DFT results

- FeNiRhZn [F-43m]: r2SCAN volume magnetization μ_0M 1.07 T, electron spin polarisation at ε_F -55 %
- AlSe [I4/mmm]: HSE06 calculated direct band gap 1.931 eV
- Ga2GeO5 [Pnnm], at a pressure of 20 GPa: PET-OMAD-S (machine-learned potential) average volume per atom 10.9 Å3/atom
- Co3PdN [Pm-3m]: r2SCAN main component V_zz of the EFG tensor at Co -1.48 ×10²¹ V/m², EFG asymmetry (Co) 0.00, Co quadrupolar coupling constant C_Q (absolute value) 15.0 MHz, highest Co NQR frequency 3.22 MHz, main component V_zz of the EFG tensor at Pd 0.00 ×10²¹ V/m², main component V_zz of the EFG tensor at N 0.00 ×10²¹ V/m²
- Mn2FeGa3 [P4/mmm]: r2SCAN net magnetic moment μ 0.00 μB per atom
- (110)-oriented HgAl2SiP4 surface [I-42m]: r2SCAN surface energy σ 0.89 J/m2
- (101)-oriented SnP surface [I4mm], top layer P, then Sn: r2SCAN work function φ 4.62 eV
- Y3Sn7 [Cmmm]: r2SCAN unscreened Drude plasma energy 4.08 eV, lowest bare plasma energy over all polarisations 3.15 eV, ħω of the lowest plasmon 13.93 eV, plasmonic quality factor −ε_1/ε_2 at 633 nm 0.34, total solar absorptance of an opaque surface 32 %, VLT (10 nm film) 18 %